{"compound": "ordered Sn0.75Ge0.25I2", "space_group": "R-3m", "method": "rVV10", "unit cell volume (hexagonal axes, 36 atoms) [Å³]": 1457}
{"compound": "Na2PbBr4", "space_group": "Cmmm", "method": "MS1", "unit cell volume (14 atoms) [Å³]": 453.6}
{"compound": "Sc2GeTe4", "space_group": "C2/m", "method": "MACE-MPA-0 (machine-learned potential)", "unit cell volume [Å³]": 419.1, "number of formula units Z": 2}
{"compound": "Cd2SeTe", "space_group": "P3m1", "method": "PBE+D3(BJ)", "unit cell volume [Å³]": 128.1, "number of formula units Z": 1}
{"compound": "Zr3VS8", "space_group": "R-3m", "method": "r2SCAN+D3(BJ)", "unit cell volume (hexagonal axes, 36 atoms) [Å³]": 793.9}
{"compound": "B33 ZrNi", "space_group": "Cmcm", "method": "PBE", "unit cell volume [Å³]": 134.4, "number of formula units Z": 4}
{"compound": "K2GeTe5", "space_group": "I4/mcm", "method": "r2SCAN+rVV10", "unit cell volume (32 atoms) [Å³]": 1070}
{"compound": "AgZnPS3O", "space_group": "P1", "method": "HSE06", "unit cell volume (7 atoms) [Å³]": 145.9}
{"compound": "Zn3Sb2", "space_group": "C2/m", "method": "r²SCAN", "unit cell volume (20 atoms) [Å³]": 506.6}
{"compound": "Ti2CSb2", "space_group": "P-3m1", "method": "r2SCAN+rVV10", "unit cell volume (5 atoms) [Å³]": 92.55}
{"compound": "MgLa2GeO6", "space_group": "P4/mmm", "method": "PBEsol", "unit cell volume (10 atoms) [Å³]": 114.7, "volume per atom [Å³]": 11.47}
{"compound": "K3Zn2F7", "space_group": "I4/mmm", "method": "r2SCAN+rVV10", "unit cell volume [Å³]": 340.3, "number of atoms in the cell": 24}